Computed values

r²SCAN+rVV10 predicts that FrHgAs (No. 194) has a Fermi-level density of states of 0.035 per eV per atom.

r²SCAN+rVV10 predicts that InGaSe3 (No. 169) has an absolute value of eQV_zz/h at the gallium nucleus of 10.9 MHz and a maximum gallium nuclear quadrupole resonance (NQR) frequency of 6.29 MHz.

SG4 gives neutral N_{i} in TiPd8 (No. 139) (27 atoms per supercell) a density of states within about 0.4 eV of the Fermi energy of 0.916 states/eV per atom.

r²SCAN+rVV10 and r²SCAN gives AsP5 (No. 8) (remark: signs depend on the cell's orientation) a piezoelectric strain constant d11 of 2.8 pC/N, a piezoelectric strain constant d12 of -0.7 pC/N, a piezoelectric strain constant d13 of 0.6 pC/N, a piezoelectric strain constant d15 of -1.8 pC/N, a piezoelectric strain constant d24 of 0.3 pC/N and a piezoelectric strain constant d26 of 2.5 pC/N.

DFT (r2SCAN) gives Cu5ZnAl2 (No. 123) a spectral position of the reflectivity minimum of 590 nm and a reflectance at the dip of 26 %.

r²SCAN+rVV10 gives AuNb2Te4 (P3m1) (remark: metallic, and in good metals electrons carry most of the heat) a B/G of 2.05, a speed of sound (longitudinal) of 3.12 km/s, a transverse elastic wave velocity vt of 1.70 km/s, a mean sound speed of 1.89 km/s, a Debye temperature θD of 190 K and a minimum lattice thermal conductivity of 0.41 W m-1 K-1.

PET-OMAD-S (machine-learned potential) gives Y2PtAg (P4/mmm) a bulk modulus K of 87 GPa.

r²SCAN+rVV10 predicts that C6H4N10S2Zn (No. 15) has a single-crystal elastic constant C11 of 16.4 GPa, a single-crystal elastic constant C12 of 11.7 GPa, a single-crystal elastic constant C13 of 4.9 GPa, a single-crystal elastic constant C22 of 29.0 GPa, a single-crystal elastic constant C23 of 23.4 GPa and a single-crystal elastic constant C33 of 62.2 GPa.

r²SCAN+rVV10 gives C12H16O2 (No. 2) a single-crystal elastic constant C11 of 19.3 GPa, a single-crystal elastic constant C12 of 9.6 GPa, a single-crystal elastic constant C13 of 3.6 GPa, a single-crystal elastic constant C22 of 32.0 GPa, a single-crystal elastic constant C23 of 2.9 GPa and a single-crystal elastic constant C33 of 25.3 GPa.

DFT (r2SCAN) gives Ni21Sn2P6 (No. 225) a Fermi-level density of states of 0.23 per eV per atom.

r²SCAN+D3(BJ)-ATM gives a sheet of AsNbO4 (P-1) (1 layer) a CBM depth below vacuum of 3.41 eV.

DFT (r2SCAN) gives HfCo7 (No. 123) a mean Hf Bader volume of 12.1 Å³ and a mean Co Bader volume of 11.8 Å³.

hybrid DFT (HSE06) predicts that Si on Sc's site next to a vacancy of Sc in cubic Sc2O3 (Ia-3) (remark: the host may rearrange around Si_Sc–v_Sc(+2)) has a net spin moment at charge +2 of 2 Bohr magnetons.

DFT (r2SCAN) predicts that MnPd2Zn (No. 51) has a bulk modulus K of 142 GPa.

DFT (r2SCAN) gives Y2RuSi (No. 38) a single-crystal elastic constant C44 of 44.3 GPa, a single-crystal elastic constant C55 of 39.3 GPa and a single-crystal elastic constant C66 of 45.6 GPa.

DFT (r2SCAN) gives ThRu2B2 (No. 70) a volume per atom of 14.9 Å^3/atom.

DFT (PBEsol) gives a neutral Zn vacancy in Ni4Zn (R-3m) (35-atom cell) an average outward displacement of the defect's nearest neighbors of -0.038 angstrom and a largest atomic shift in the host crystal of 0.072 angstrom.

HSE06 with spin–orbit coupling gives n-type conduction in Bi3O3S (No. 148) a thermopower S with 1e+18 carriers/cm³ at 900 K of 1 uV/K, a thermopower S with 1e+19 carriers/cm³ at 900 K of 1 uV/K, a thermopower S with 1e+20 carriers/cm³ at 900 K of 0 uV/K and a thermopower S with 1e+21 carriers/cm³ at 900 K of -7 uV/K.

hybrid DFT (HSE06) gives V_{Se} in Mg2TeSe (No. 8) (on the 2a site, fractional coordinates 0.93, 0, 0.29) a transition level (2+/0) above Ev of 1.52 eV, a transition level (2+/0) below Ec of 1.50 eV, an acceptor level (0/-) above Ev of 2.80 eV and an acceptor level (0/-) below Ec of 0.22 eV.

hybrid DFT (HSE06) predicts that the (010) surface of Ag2Al (Cm) (4.4 Å film) (remark: doubtful: it includes the strain energy of another functional's geometry) has a surface energy γ of 1.06 J m-2.

GFN1-xTB (tight binding) gives Ru_{Si} in zinc-blende SiGe (on 1 of 16 sublattice sites) a computed E_gap (HOMO-LUMO) of 0.194 eV.

DFT (r2SCAN) gives Zr2Rh2Au (No. 127) a (ρλ)_max (worst transport axis) of 14.9 ×10⁻¹⁶ Ω m².

DFT (r2SCAN) gives Ba2AlTaO6 (Fm-3m) a volume per atom of 12.7 Å^3/atom.

DFT (r2SCAN) gives Cu3Ga3SiSe8 (No. 81) a κ_lat along the a axis at room temperature from the phonon Boltzmann equation in r2SCAN of 5.75 W m-1 K-1, a κL along b at room temperature (r2SCAN, phonon BTE) of 5.75 W m-1 K-1, a lattice thermal conductivity κL in the c direction at room temperature from the phonon BTE with the r2SCAN functional of 6.50 W m-1 K-1, a MFP below which phonons contribute 50% of κ_lat at room temperature (r²SCAN, BTE) of 196.4 nm, a mean κ_lat at room temperature with no phonon–isotope scattering (r2SCAN phonon BTE) of 6.06 W m-1 K-1 and a relative weight of four-phonon processes in the scattering of heat-conducting phonons at room temperature (r2SCAN Boltzmann transport) of 9.6 %.